DFT results

With r²SCAN with HSE06 band edges, we obtain for a tin-on-arsenic substitution in FeSi$_{4}$As$_{4}$ (space group P1, No. 1) (Wyckoff position 1a (0.33, 0.23, 0.77)) an emission FWHM at 300 K for hole capture in charge state -1 of 0.20 eV.
Calculations on a fluorine-on-sulfur substitution in NbAg$_{3}$Se$_{2}$S$_{2}$ (space group Cmm2, No. 35) with r²SCAN+rVV10 with HSE06 band edges yield an emission FWHM at 300 K for hole capture in charge state 0 of 0.36 eV.
Calculations on a nitrogen-on-oxygen substitution in sodium orthogermanate (space group P$\bar{1}$, No. 2) (lattice site 2i, frac. coords [0.35, 0.85, 0.93]) with r²SCAN with HSE06 band edges yield an emission FWHM at 300 K for hole capture in charge state -1 of 0.64 eV.
With r²SCAN with HSE06 band edges, we obtain for a nitrogen-on-selenium substitution in ScYO$_{2}$Se (space group P2$_{1}$/m, No. 11) (remark: further charges may be stable) a luminescence band width at 300 K for capture of an electron by the defect with charge 0 of 0.51 eV.
Calculations on a sulfur monovacancy in lapieite (NiCuSbS$_{3}$) (Wyckoff position 4a (0.21, 0.13, 0.91)) with r²SCAN with HSE06 band edges (remark: further charges may be stable) yield a luminescence band width at 300 K for capture of an electron by the defect with charge +1 of 0.40 eV.
Calculations on interstitial cadmium in ZnCdSe$_{2}$ (space group Pmn2$_{1}$, No. 31) with r²SCAN+rVV10 with HSE06 band edges (remark: further charges may be stable) yield an emission FWHM at 300 K for hole capture in charge state +1 of 0.34 eV.
With r²SCAN+rVV10 with HSE06 band edges, we obtain for a fluorine-on-tellurium substitution in Mg$_{2}$TeSe (space group I$\bar{4}$2d, No. 122) an emission FWHM at 300 K for hole capture in charge state 0 of 0.59 eV.
Calculations on Nb on Sn's site in SnS2 (space group R-3m) (site 6c at 0 0 0.44) with r²SCAN+rVV10 with HSE06 band edges yield an emission FWHM at 300 K for hole capture in charge state 0 of 0.31 eV.
With r²SCAN with HSE06 band edges, we obtain for substitutional lithium in cubic diamond (carbon) a luminescence band width at 300 K for capture of an electron by the defect with charge 0 of 0.40 eV.
Calculations on a nickel-on-gallium substitution in Ga$_{5}$As$_{3}$S$_{3}$ (space group Pmm2, No. 25) (Wyckoff position 1a (0, 0, 0)) with r²SCAN with HSE06 band edges yield a luminescence band width at 300 K for capture of an electron by the defect with charge 0 of 0.26 eV.
With r²SCAN+rVV10 with HSE06 band edges, we obtain for a chromium-on-antimony substitution in trigonal antimony triiodide an emission FWHM at 300 K for hole capture in charge state -1 of 0.41 eV.
Calculations on an iron-on-aluminum substitution in AlCa$_{3}$N$_{3}$ (space group P2$_{1}$/c, No. 14) with r²SCAN with HSE06 band edges (remark: further charges may be stable) yield a luminescence band width at 300 K for capture of an electron by the defect with charge +1 of 0.57 eV.
Calculations on zinc in an interstitial position in monoclinic zirconia with r²SCAN with HSE06 band edges (remark: further charges may be stable) yield an emission FWHM at 300 K for hole capture in charge state 0 of 0.65 eV.
Calculations on a phosphorus-on-oxygen substitution in cubic yttrium oxide (space group Ia$\bar{3}$, No. 206) with r²SCAN with HSE06 band edges (remark: further charges may be stable) yield an emission FWHM at 300 K for hole capture in charge state -1 of 0.59 eV.
Calculations on interstitial calcium in Ti$_{3}$Ca$_{2}$O$_{8}$ (space group C2/m, No. 12) with r²SCAN with HSE06 band edges (remark: further charges may be stable) yield an emission FWHM at 300 K for hole capture in charge state +1 of 0.63 eV.
With r²SCAN with HSE06 band edges, we obtain for O on S's site in MgS (space group F-43m) a luminescence band width at 300 K for capture of an electron by the defect with charge +1 of 0.47 eV.
Calculations on a vanadium monovacancy in half-Heusler RuVSb with r²SCAN with HSE06 band edges yield an emission FWHM at 300 K for hole capture in charge state -3 of 0.21 eV.
With r²SCAN with HSE06 band edges, we obtain for Ca on Sn's site in Ca2SnO4 (space group Imma) (remark: further charges may be stable) a luminescence band width at 300 K for capture of an electron by the defect with charge -1 of 0.60 eV.
With r²SCAN with HSE06 band edges, we obtain for a molybdenum monovacancy in Mo$_{3}$InLiO$_{8}$ (space group P3m1, No. 156) an emission FWHM at 300 K for hole capture in charge state -1 of 0.46 eV.
With r²SCAN with HSE06 band edges, we obtain for an oxygen-on-fluorine substitution in barium hexafluorotitanate (space group R$\bar{3}$m, No. 166) an emission FWHM at 300 K for hole capture in charge state -1 of 0.89 eV.
Calculations on interstitial sulfur in BeHgS$_{2}$ (space group I$\bar{4}$2d, No. 122) with r²SCAN with HSE06 band edges yield a luminescence band width at 300 K for capture of an electron by the defect with charge +1 of 0.38 eV.
Calculations on V on Mg's site in MgCdGe2As4 (space group I-4) with r²SCAN+rVV10 with HSE06 band edges (remark: further charges may be stable) yield an emission FWHM at 300 K for hole capture in charge state 0 of 0.24 eV.
With r²SCAN+rVV10 with HSE06 band edges, we obtain for interstitial H in CuTiPSe5 (space group P-1) an emission FWHM at 300 K for hole capture in charge state 0 of 0.23 eV.
With r²SCAN+rVV10 with HSE06 band edges, we obtain for a tellurium antisite on the molybdenum site in cadmium telluromolybdate (space group P$\bar{4}$2$_{1}$m, No. 113) an emission FWHM at 300 K for hole capture in charge state -2 of 0.45 eV.
With r²SCAN+rVV10 with HSE06 band edges, we obtain for Cr on Mg's site in MgHg2S3 (space group Imm2) a luminescence band width at 300 K for capture of an electron by the defect with charge +2 of 0.40 eV.